formula, space group, system, method, remark, result
CaPdTe, P63/mmc, -, r²SCAN, -, states at the Fermi level 0.004 per eV per atom
Sc3Ti2NbN6, C2/m, -, r²SCAN, -, reflectance (450 nm) 18 %; reflectance (550 nm) 36 %; reflectance (633 nm) 66 %; reflectance (650 nm) 69 %
Y4SbAs2Te, P2/m, -, r²SCAN+rVV10, -, elastic constant (C11) 138 GPa; elastic constant (C12) 36.5 GPa; elastic constant (C13) 51.6 GPa; elastic constant (C22) 138 GPa; elastic constant (C23) 52.2 GPa; elastic constant (C33) 124 GPa
FrKH₂, R-3m, -, r²SCAN+rVV10, -, energy above hull 23 meV/atom; density 4.01 g/cm³; formation energy with spin-orbit coupling -0.248 eV/atom
Ni2Ir2GeSi, P4/mmm, -, MACE-MPA-0 (machine-learned potential), -, elastic constant C44 40.36 GPa; Poisson's ratio (Hill average) 0.358; longitudinal speed of sound in a polycrystal 4.743 km/s; transverse speed of sound in a polycrystal 2.229 km/s; elastic Debye temperature 306.2 K
α-boron suboxide, -, free carriers (electrons), HSE06 with spin–orbit coupling, -, Seebeck coefficient at 300 K (doping 1e+18 per cm³) -350 μV/K; Seebeck coefficient at 300 K (doping 1e+19 per cm³) -166 μV/K; Seebeck coefficient at 300 K (doping 1e+20 per cm³) -46 μV/K
indium(III) phosphate (InPO₄), Pnma, free carriers (electrons), HSE06 with spin–orbit coupling, -, Seebeck coefficient at 900 K (doping 1e+18 per cm³) -523 μV/K; Seebeck coefficient at 900 K (doping 1e+19 per cm³) -326 μV/K; Seebeck coefficient at 900 K (doping 1e+20 per cm³) -146 μV/K
TaNi₂Te₃ (2L), -, -, r²SCAN+rVV10, this method failed a lab check: work of separation, work of separation 0.351 J/m²
CaNiPdGa₂, I-4m2, -, r²SCAN, -, absorption of a small sphere in water (400 to 700 nm) 24 μm²/μm³; absorption of a small sphere in water (700 to 1350 nm) 4.7 μm²/μm³
TiAuCl₆, P-1, -, rVV10, without LO-TO splitting, highest zone-center phonon 356 cm⁻¹
InAl4Sb4As, Cm, -, r²SCAN, -, lowest optical phonon at the zone centre (negative if imaginary) 45.99 cm⁻¹
alpha-potassium aluminum hydride, -, -, r²SCAN, -, energy to give off H2 0.50 eV per molecule; mass that the first step gives off as H2 2.16 %